At the r²SCAN level, AuRhZr2 (P4/mmm) shows a mean Bader basin volume V_Bader of Zr of 14.3 Å³, a mean Bader basin volume V_Bader of Rh of 21.8 Å³ and a mean Bader basin volume V_Bader of Au of 24.4 Å³.
At the r²SCAN level, Na2RbBO3 (Pmmn) shows an rms vibrational amplitude of B in the a direction at 298 K of 0.092 angstrom, an rms vibrational amplitude of B in the b direction at 298 K of 0.091 angstrom, a 298 K rms displacement ⟨u_c²⟩^(1/2) of boron atoms of 0.093 angstrom, an rms vibrational amplitude of O in the a direction at 298 K of 0.100 angstrom, an rms vibrational amplitude of O in the b direction at 298 K of 0.136 angstrom and a 298 K rms displacement ⟨u_c²⟩^(1/2) of oxygen atoms of 0.104 angstrom.
At the r2SCAN with HSE06 band edges level, O vacancy in Ag2PdO2 (Immm) (in equilibrium with the phases into which the crystal would decompose) (remark: The perfect crystal gains by a distortion that a defect or a carrier set off in another calculation, so it is probably unstable at 0 K, and these numbers are for the undistorted form) shows a defect formation energy at the valence band maximum (q = 0) of 0.74 eV, a defect formation energy at the valence band maximum (q = -1) of 1.94 eV and a defect formation energy at the valence band maximum (q = -2) of 3.34 eV.
At the r2SCAN+U+rVV10 level, Rb3Fe2Cl8 (C2/m) shows a mean atomic volume of 30 Å^3/atom.
At the r2SCAN+rVV10 level, MgB2N2 (R-3m) shows a D_calc of 3.41 g/cc, a formation energy ΔE_cp relative to the most competing phases of 377 meV per atom and a cohesive energy of the solid of 5.55 eV/atom.
According to r²SCAN, Y3LaB24 (Cmmm) has an ω_p of 5.08 eV, an rms band velocity at the Fermi level of 9.38 ×10⁵ m/s, a ρ_0 × λ of 18.8 ×10⁻¹⁶ Ω m², a ħω_p,min of 4.69 eV, an ω_p,max of 5.59 eV and a ρλ along the most favorable axis of 16.2 ×10⁻¹⁶ Ω m².
At the r2SCAN+rVV10 level, CsZnCrTe3 (P21/m) shows an absolute value of the spin moment μ_S at the Cr site (SOC included) of 3.23 Bohr magnetons and a net spin magnetisation including spin-orbit coupling of 3.01 μB per formula unit.
At the GGA-PBEsol level, MnHf3P4 (P3m1) shows a bulk modulus of 167 GPa.
At the r²SCAN level, Cr2C (P-3m1) shows a formation energy from the elements of 0.1 eV/atom.
At the r2SCAN+rVV10 shifted to the HSE06 gap level, Zn2AgRbCl6 (C2/c) shows a refractive index at 589 nm at 31° to the c axis of 1.70, a refractive index n along [010] at λ = 589 nm of 1.71 and a n (λ = 589 nm, E at 38° to a) of 1.73.
According to r2SCAN + spin-orbit coupling, holes in the valence band of Ti3TeO8 (P1) (remark: The holes are so heavy that they may hop rather than move in bands, which the calculation assumes) has a thermoelectric power at 300 K and a carrier density of 1e+18 cm⁻³ of 723 μV K⁻¹, a thermoelectric power at 300 K and a carrier density of 1e+19 cm⁻³ of 525 μV K⁻¹, a thermoelectric power at 300 K and a carrier density of 1e+20 cm⁻³ of 327 μV K⁻¹ and a thermoelectric power at 300 K and a carrier density of 1e+21 cm⁻³ of 136 μV K⁻¹.
At the r²SCAN level, Ga3NbTi4 (I4/mmm) shows an a of 4.409 angstrom, a lattice parameter c of 13.14 angstrom, a D_calc of 6.417 g/cc and a mean nearest-neighbor separation of 2.710 angstrom.